Simulation summary

DFT (r2SCAN) gives Sr2La2MgRu3O12 (P2_1/c) a calculated band gap of 0.00 eV. DFT (r2SCAN) gives CsMgPdF6 (Imma) a cell volume per atom of 16.1 A^3/atom. r²SCAN+rVV10 predicts that CsGdTe4 (P4/nbm) has an energy above hull (E_hull) of 0.0 meV/atom, a cohesive energy of the solid of 3.64 eV atom⁻¹, a calculated density of 5.96 g/cm3 and a spin-orbit-corrected formation energy per atom of -1.121 eV atom⁻¹. r²SCAN with HSE06 band edges predicts that antisite magnesium on the tellurium sublattice in Mg3TeO6 (magnesium orthotellurate) (R3) (defect formation energy minimized over growth conditions) (remark: further charges may be stable) has a formation energy (charge -3, Fermi level at VBM) of 15.40 eV and a formation energy (charge -4, Fermi level at VBM) of 20.27 eV. DFT (r2SCAN) predicts that Y4AsP3 (Cmmm) has an elastic stiffness C11 of 166 GPa, an elastic stiffness C12 of 30.2 GPa, an elastic stiffness C13 of 66.0 GPa, an elastic stiffness C22 of 203 GPa, an elastic stiffness C23 of 30.3 GPa and an elastic stiffness C33 of 166 GPa. DFT (LDA) gives Zn2Hg2STe3 (R3m) (remark: doubtful: it includes the strain energy of another functional's geometry) a formation energy from the elements of -0.29 eV atom⁻¹. r²SCAN+rVV10 with HSE06 band edges predicts that Al4CO4(010) [Cmc2_1] deposited on Al2O3(100) [C2/m] has a valence band offset of Al4CO4 with respect to Al2O3 of -0.09 eV and a conduction band offset of Al4CO4 with respect to Al2O3 of -1.52 eV. GW (G₀W₀@r²SCAN) predicts that SrAl4O7 (strontium dialuminate) (C2/c) has a calculated smallest direct band-gap energy Eg,dir of 6.96 eV, a QP renormalization factor Z_VBM of 0.80, a Z factor at the conduction band edge of 0.87, a calculated band gap in the presence of spin-orbit coupling of 6.96 eV and a calculated lowest direct energy gap with spin–orbit effects of 6.96 eV. As measured, SrAl4O7 (C2/c) has an optical gap of 5.11 eV (powder, doped with 15% Dy3+, combustion synthesis, UV absorption). r²SCAN+rVV10 gives CdGeAs2(100) [I-42d] with an AlInAs2(001) [P-4m2] [zincblende (100)] overlayer, lattice match 4 a closest atomic contact across the interface of 2.39 Å. DFT (r2SCAN) gives YPdTl (P-62m) a plasma frequency of 3.58 eV, a Fermi-surface rms average of vF of 3.67 ×10⁵ m/s, a ρλ of 18.0 ×10⁻¹⁶ Ω m², a lowest plasma frequency ωp of 2.66 eV, a plasma frequency along the direction where it is highest of 4.92 eV and a resistivity–mean free path product along the best axis of 9.80 ×10⁻¹⁶ Ω m². DFT (r2SCAN) predicts that B2 ruthenium aluminide has a scattering efficiency of the strongest Raman line of 0 ×10⁻⁹ per cm per sr and a Raman efficiency (total) of 0 ×10⁻⁹ per cm per sr. r²SCAN with HSE06 band edges gives a MoTa gate electrode on a-Al2O3 (remark: a learned potential made the glass; doubtful) a barrier height ΦBp of 4.47 eV. MACE-MPA-0 (machine-learned potential) gives GeSiO4 (P2221) a cell volume per atom of 16.3 A^3/atom. hybrid DFT (HSE06) gives antisite oxygen on the nitrogen sublattice adjacent to a substitutional aluminum impurity at the silicon site in sinoite (disilicon dinitride oxide) (remark: the host may rearrange around Al_Si–O_N(-2); some electrons of O_N(-3) may be the host's own) a pairing energy (EF at the CBM, energy cost of separating the pair) of -1.13 eV. MACE-MPA-0 (machine-learned potential) gives Re3HfS4Te4 (R3m) an incompressibility of 60 GPa. r²SCAN+rVV10 gives R-3 Pd20Te7(01-12) on Fd-3m MgAl2O4(110) (remark: this method failed a lab check: work of separation) an interfacial work of separation of 0.97 J m-2.